DFT results

At the r2SCAN level, hexagonal Ti-Ta compound Ti5Ta (space group P-62m, No. 189) ([0001] axis strained uniaxially by -2.4%) shows an average volume per atom of 17.3 A^3/atom.
At the r2SCAN level, tetragonal Li2U3V2O15 (lithium uranium vanadium oxide) (space group I41/amd, No. 141) (remark: has imaginary modes; without LO-TO splitting) shows a highest-frequency Γ mode without LO–TO splitting of 935 cm-1.
At the HISS level, cubic SrThF6 (strontium thorium fluoride) (space group Fm-3m, No. 225) shows a lowest zone-center optical phonon frequency (negative if imaginary) of 35.50 cm-1.
At the r2SCAN level, hexagonal Co-Ir compound Co3Ir (space group P-6m2, No. 187) shows a lightness (L*) of 86, an a* (CIELAB colour) of 1, a b* of 1 and a C*ab of 2.
According to r2SCAN+rVV10, amorphous Zn49Mg26Al18Ga7 oxide (remark: a learned potential made the glass) has a Cahill–Pohl κ_min at 300 K of 1.1 W/m·K, a κ_min (Cahill-Pohl, high-T limit) of 1.3 W/m·K, a longitudinal sound velocity of 5.94 km s⁻¹ and a shear wave velocity of 3.05 km s⁻¹.
According to r2SCAN with independent particles and r2SCAN0's gap, AgIrF7 (space group Pnma) (gap: own, wavelength: 589, thickness: 500) has a spread in the absorption edge across light polarizations of 0.06 eV, an abs. coeff. (589 nm) of 0.00 per μm, a theoretical maximum solar cell efficiency for a film 500 nm thick of 3.2 %, an independent-particle electronic dielectric constant of 3.67 and a constringence of 6.0.
According to r2SCAN, trigonal MgSnTeO6 (space group P321, No. 150) has an electron effective mass in the ab plane of 0.33 m₀ and an electron effective mass along the c axis of 0.39 m₀.
According to r2SCAN, YAu4Al2 (space group Pnma) has a PDOS(EF) of yttrium 4d orbitals per eV per atom of Y of 0.81, a PDOS(EF) of gold 5d orbitals per eV per atom of Au of 0.088 and a PDOS(EF) of aluminum 3p orbitals per eV per atom of Al of 0.50.
At the r2SCAN+rVV10, against HSE06's band edges level, Cd incorporated on the Al sublattice in rhombohedral Al2SeS (space group R3m, No. 160) (remark: relaxed again to a c axis 11% shorter than its try's) shows an acceptor ionization energy of 0.26 eV and a trap depth of the deepest defect level, relative to the nearest band edge of 0.26 eV.
According to r2SCAN+rVV10, Ho(0001) (P63/mmc)/LaRu2(111) (Fd-3m) has a separation work of 3.16 J m-2, a shortest nearest-neighbor distance across the interface of 2.38 Å and a contact potential difference of 0.59 eV.
According to PBEsol, Ta4Pt (space group R-3m) has a DOS near EF (about ±0.2 eV) of 0.991 states/eV per atom, a Voigt–Reuss–Hill shear modulus of 65.75 GPa, a Young's modulus (Voigt–Reuss–Hill average) of 180.0 GPa, a C11 of 320.9 GPa, a C12 of 197.9 GPa and a C13 of 164.4 GPa.
At the r2SCAN level, cubic CaY6S8 (calcium yttrium sulfide) (space group Fm-3m, No. 225) (remark: metallic, and in good metals electrons carry most of the heat) shows a ratio of bulk modulus to shear modulus of 1.59, a longitudinal sound velocity of 6.16 km s⁻¹, a S-wave velocity VS of 3.60 km s⁻¹, an average elastic wave velocity vm of 3.99 km s⁻¹, a ΘD of 421 K and a minimum lattice contribution to the thermal conductivity of 0.93 W/m·K.